Q: What does r2SCAN give for orthorhombic CaHfRu₆B₄ (Pmmm)?
A: The unit cell volume is 153.8 Å³, the number of formula units Z is 1 and the volume per atom is 12.82 Å³.

Task: estimate the PBEsol result for tetragonal Zr₂CB (P4/mmm).
Answer: unit-cell volume 53.87 Å³, number of atoms in the cell 4 and volume per atom 13.47 Å³

Q: What does r2SCAN+SOC give for tetragonal Lu₈AsP₃Sb₄ (I4/mmm)?
A: The volume of the unit cell is 793.1 Å³ and the number of formula units Z is 2.

Q: What does r2SCAN+rVV10 give for tetragonal MgZn₃Se₄ (I4̄2m)?
A: The unit cell volume is 373.0 Å³ and the number of formula units Z is 2.

Task: estimate the PBEsol result for orthorhombic KBa₂BiO₅ (Immm).
Answer: volume of the unit cell 333.8 Å³, number of atoms in the cell 18 and volume per atom 18.55 Å³

Task: estimate the r2SCAN result for tetragonal TiRuCN (I4̄m2).
Answer: unit-cell volume (Z = 4) 156.5 Å³

Q: What does r2SCAN give for orthorhombic Ta₂VN₃ (Amm2)?
A: The volume of the unit cell (Z = 2) is 121.0 Å³.

Task: estimate the r2SCAN result for tetragonal Hf₄O₅ (I4/m).
Answer: conventional cell volume (Z = 2) 211.8 Å³

Q: What does r2SCAN give for monoclinic LiCa₄AlAs₄ (P2₁)?
A: The volume of the conventional unit cell is 483.8 Å³ and the number of atoms in the cell is 20.

Task: estimate the PET-OMAD-S+D3(BJ) (machine-learned potential) result for hexagonal MgCd₂Se₃ (P6₃mc).
Answer: unit cell volume 319.3 Å³ and number of formula units Z 2

Q: What does PBE give for YPt2Si2 (P4/nmm)?
A: The unit-cell volume (Z = 2) is 174.1 Å³.

Q: What does r2SCAN give for tetragonal Ti₃Fe₂Zn (P4/mmm)?
A: The unit cell volume (6 atoms) is 84.24 Å³.

Q: What does EAM (force field) give for orthorhombic Fe₅CoNi₄ (Cmmm)?
A: The conventional cell volume is 226.9 Å³ and the number of atoms in the cell is 20.

Task: estimate the rev-vdW-DF2 result for trigonal Hf₄TiS₄Se₆ (P3m1).
Answer: cell volume 346.0 Å³, number of formula units Z 1 and volume per atom 23.06 Å³

Q: What does r2SCAN+rVV10 give for BaAg2BiSb (P4/nmm)?
A: The unit cell volume is 277.4 Å³ and the number of atoms in the cell is 10.

Q: What does rVV10 give for PoSe2 (C2/m)?
A: The volume of the unit cell (Z = 2) is 178.9 Å³.